rhombohedral AlB6As7 (space group R3, rhombohedral) | DFT (PBEsol) | effective mass of electrons 0.32 m₀
tetragonal ScZrRuCo (space group P4mm, tetragonal), biaxial ε∥ = -1.2%, (100) plane | hybrid DFT (HSE06) | lowest zone-center optical phonon frequency (negative if imaginary) 129.4 cm^-1
monoclinic Na2CaMgF6 (space group P21/c, monoclinic) | DFT (r2SCAN) | Na-site Vzz -0.82 ×10²¹ V/m² | asymmetry parameter η of the Na EFG tensor 0.58 | magnitude of e²qQ/h at the Na site 2.07 MHz | Na NQR frequency ν_NQR (highest line) 1.09 MHz | Ca-site Vzz 1.32 ×10²¹ V/m² | asymmetry parameter η of the Ca EFG tensor 0.58
tetragonal SrCoCuGe2 (space group I-4m2, tetragonal) | DFT (r2SCAN) | 4p-projected electron count per Ge site in the occupied bands 3.4 | occupied Ge 4p band centre relative to EF -2.93 eV
Sr5Al2Bi6 (space group Pbam) | r²SCAN+rVV10 | Al-site Vzz 1.39 ×10²¹ V/m² | asymmetry parameter η of the Al EFG tensor 0.10 | magnitude of e²qQ/h at the Al site 4.94 MHz | Al NQR frequency ν_NQR (highest line) 1.48 MHz
hexagonal YPt3B2 (space group P6/mmm, hexagonal) | PET-OMat-S (machine-learned potential) | isotropic shear modulus μ (Hill approximation) 82.75 GPa | VRH Young's modulus 218.6 GPa | second-order elastic constant C11 344.8 GPa | second-order elastic constant C12 142.0 GPa | second-order elastic constant C13 129.6 GPa | second-order elastic constant C33 339.4 GPa
cubic Hg2Ta2O7 (space group Fd-3m, cubic) | DFT (r2SCAN) | conduction-band density-of-states effective mass 0.25 m₀ | effective density of states for electrons at T = 300 K 3.2e+18 cm⁻³ | E_CB2 − E_CB1 3.03 eV | effective mass of holes 1.4 m₀ | hole DOS effective mass 11 m₀ | effective valence band density of states (300 K) 8.8e+20 cm⁻³
tetragonal VCrAl (space group I4mm, tetragonal), double counting: fixed, bands: r2scan, kelvin: 600 | r²SCAN+DMFT at 600 K with a fixed double counting, paramagnetic | paramagnetic DMFT band gap 0.0 eV | m*/m_band (DMFT) 1.33 | Sommerfeld constant per formula unit calculated within DMFT 5.8 mJ/(mol K²) | long-time local moment from DMFT 0.24 μ_B | DMFT instantaneous local magnetic moment 1.96 μ_B
tetragonal BeCdSi2P4 (space group I-4, tetragonal), V_Be defect | r²SCAN with HSE06 band edges (remark: further charges may be stable) | zero-phonon energy for electron capture at a centre of charge +1 1.14 eV | dFC (electron capture, initial charge state +1) 1.12 eV
monoclinic Ba3In4Ge2 (space group C2/m, monoclinic) | DFT (r2SCAN) | 5p-projected electron count per Ba site in the occupied bands 6.0 | occupied Ba 5p band centre relative to EF -13.97 eV | 5s-projected electron count per In site in the occupied bands 1.2 | occupied In 5s band centre relative to EF -5.75 eV | 5p-projected electron count per In site in the occupied bands 2.5 | occupied In 5p band centre relative to EF -2.33 eV
monoclinic KTi(CO3)(PO4) (space group P21, monoclinic) | r²SCAN+SOC | spin-orbit-induced spin splitting in the valence band 0.00 meV | conduction-band spin splitting 3 meV
ThRhSiH (space group P4/nmm) | DFT (r2SCAN) | PDOS(EF) of thorium 6d orbitals per eV per atom of Th 0.53 | PDOS(EF) of thorium 5f orbitals per eV per atom of Th 0.18 | PDOS(EF) of rhodium 4d orbitals per eV per atom of Rh 0.52 | PDOS(EF) of silicon 3p orbitals per eV per atom of Si 0.20 | PDOS(EF) of hydrogen 1s orbitals per eV per atom of H 0.011